First-principles data

Calculations on a (100)-oriented surface of Co5FeGe2 (P4/mmm) with r2SCAN meta-GGA (remark: on the FeCo2Ge side of (100), next to Co and Fe) yield an energy of H2O's fragments side by side in r2SCAN of -0.79 eV.

With r2SCAN meta-GGA, we obtain for Ag5Au5Zn2 (C2/m) a states at the Fermi level per eV per atom of its element (Ag 4d) of 0.043, a states at the Fermi level per eV per atom of its element (Au 5d) of 0.070 and a states at the Fermi level per eV per atom of its element (Zn 3d) of 0.005.

With r2SCAN meta-GGA, we obtain for Ag3Pd3IrO8 (C2/m) a largest spin moment within a sphere of 0.52 μB.

Calculations on Bi2Mg4O9 (P-3c1) with r2SCAN meta-GGA yield a hole mass (in the ab plane) of 7.1 m_e and a hole mass (along c) of 2.8 m_e.

Calculations on ZrTiAg (P4/nmm) with r2SCAN meta-GGA yield an energy of formation of -0.05 eV/atom.

With PBEsol+DMFT, we obtain for NaRuBiSbO6 (R3) (+1.2% biaxial strain in the (0001) plane) a largest lasting moment of a d shell in the paramagnet of 0.915 μB and a largest instantaneous moment of a d shell of 1.388 μB.

Calculations on Cd4ZnSTe4 (R3m) with PET-OMAD-S (machine-learned potential) yield a bulk modulus of 44 GPa.

Calculations on Co3Li4Nb2O16Sn3 (Cm) with r2SCAN+U, with HSE06's ε∞ yield a static permittivity of 14.1.

Calculations on ErGa2 (P6/mmm) with r2SCAN meta-GGA yield a wavelength (dip in reflectance) of 450 nm and a reflectance (dip in reflectance) of 43 %.

With r2SCAN meta-GGA, we obtain for CF2La6N3 (C2/m) an interband ε2 (0.5 eV) of 27, an interband ε2 (0.75 eV) of 17, an interband ε2 (1 eV) of 7.5, an interband ε2 (1.25 eV) of 4.2, an interband ε2 (1.5 eV) of 3.9 and an interband ε2 (2 eV) of 3.0.

Calculations on PY2 (P4/nmm) with r2SCAN meta-GGA yield a volume of 23.4 Å³/atom.

Calculations on a vacant O site (Va_O) in Ag3F6Na3O6W2 (R-3) with r2SCAN with HSE06 band edges (remark: further charges may be stable) yield a zero phonon line (electron capture at charge +2) of 2.67 eV, a relaxation energy (electron capture at charge +2) of 1.52 eV, an emission peak if radiative (electron capture at charge +2) of 1.15 eV and an emission width at 300 K (electron capture at charge +2) of 0.71 eV.

With DFT (PBEsol), we obtain for LiNbO3-type zinc metagermanate (+2% uniaxial strain along [11-20]) a lowest optical phonon at the zone centre (negative if imaginary) of 121.1 cm⁻¹, a mean electronic relative permittivity of 4.915 and a long-wavelength refractive index (mean over directions) of 2.217.

Calculations on Cu2RuSc8 (C2/m) with r2SCAN meta-GGA yield an interband ε2 (0.5 eV) of 47, an interband ε2 (0.75 eV) of 44, an interband ε2 (1 eV) of 34, an interband ε2 (1.25 eV) of 27, an interband ε2 (1.5 eV) of 22 and an interband ε2 (2 eV) of 19.

With r2SCAN with HSE06 band edges, we obtain for a Ce-on-Cd substitution (Ce_Cd) in CdMg2S4Zn (I-42m) (in the growth that favours it most) (remark: further charges may be stable) a formation energy with Fermi level in mid gap of 1.03 eV.

Calculations on BaSr4N2Se2 (C2/m) with r2SCAN meta-GGA (remark: without LO-TO splitting) yield a top optical phonon of 380 cm-1.

Calculations on FrEuSb (P4/nmm) with r2SCAN+rVV10 yield an energy above hull of 0.0 meV/atom, a density of 5.98 g/cm³ and a formation energy with spin-orbit coupling of -0.940 eV/atom.

With HSE06 hybrid DFT, we obtain for a configurationally random alloy of CuGaxB1−xS2 (x = 0.125) (I-42d) a computed band gap with spin-orbit coupling of 2.81 eV.

Calculations on CuLi4O6Ta (C2) with r2SCAN shifted to the HSE06 gap yield a refractive index at 589 nm (perpendicular to the ab plane) of 2.17, a refractive index at 589 nm (along b) of 2.35 and a refractive index at 589 nm (along a) of 2.36.

Calculations on amorphous As12S57Se31 with r2SCAN+rVV10 (remark: a learned potential made the glass) yield a density of 3.003 g/cm³, a Young's modulus of 9.911 GPa, a mean coordination of 2.110, a mean bond length of 2.220 Å and a formation energy of 0.063 eV/atom.

Calculations on Sc8Ag2Zn (C2/m) with r2SCAN meta-GGA yield an elastic constant (C44) of 48.9 GPa, an elastic constant (C55) of 25.3 GPa, an elastic constant (C66) of 44.3 GPa, an elastic constant (C15) of -2.8 GPa, an elastic constant (C25) of -0.4 GPa and an elastic constant (C35) of 3.0 GPa.

Calculations on Fr2RbScF6 (Fm-3m) with r2SCAN meta-GGA yield an energy of formation of -3.54 eV/atom.

With r2SCAN meta-GGA, we obtain for CaGeO3 (calcium metagermanate) (C2/c) (at 600 K) a lattice thermal conductivity within one 100 nm grain (a) of 2.2 W/(m K), a lattice thermal conductivity within one 100 nm grain (b) of 1.8 W/(m K) and a lattice thermal conductivity within one 100 nm grain (c) of 3.1 W/(m K).

Calculations on TaCrB4 (Immm) with r2SCAN with spin–orbit coupling yield a magnetic anisotropy constant of 0.36 MJ/m³ and a magnetic anisotropy energy of 0.12 meV per magnetic atom.

Calculations on the (001) surface of VP2O7 (P-1) with r2SCAN meta-GGA yield a surface ionization energy of 7.97 eV.

With r2SCAN meta-GGA, we obtain for EuLuPd2 (P4/mmm) a unscreened plasma energy of free electrons of 4.78 eV, a least unscreened plasma energy over polarisations of 4.51 eV, a lowest plasmon of 10.70 eV, a plasmonic quality −ε1/ε2 at 633 nm of 0.53, a sunlight absorbed by an opaque piece of 39 % and a daylight through a 10 nm film of 37 %.

With r2SCAN meta-GGA, we obtain for CaRhIrO6 (P-31c) a bulk modulus of 110 GPa.

Calculations on Zr2Pt2Ga (C2/c) with r2SCAN meta-GGA yield an energy of formation of -1.02 eV/atom.

With r2SCAN meta-GGA, we obtain for Ti2RuAl3 (P63/mmc) a site moments (Ti) of 0.29 μB and a site moments (Ru) of -0.03 μB.

Calculations on BrCr2ISe2 (Pmm2) with r2SCAN+rVV10 yield an electron mass (along b) of 0.23 m_e, an electron mass (along a) of 6.2 m_e and an electron mass (along c) of 14 m_e.

With r2SCAN+rVV10, we obtain for AuSTe2 (P-1) a permittivity at 633 nm (ε1) of 8.6 and a permittivity at 633 nm (ε2) of 20.

Calculations on Au2BiIn2 (P-3m1) (on the lattice of Au2In2Sb) with r2SCAN meta-GGA yield a mean distance to the nearest neighbour of 2.796 Å and a mean distance from the Bi site to its 6 nearest neighbours of 3.030 Å.